DFT results

La2FeSb4 (space group P-4m2)
functional: r2SCAN
maximum on-site magnetic moment: 2.84 μB
volume magnetization μ0M: 0.00 T
abs((N_↑ − N_↓)/(N_↑ + N_↓)) at EF: 0.0 %
energy of the lowest non-ferromagnetic order relative to the ferromagnetic state: -173 meV per magnetic atom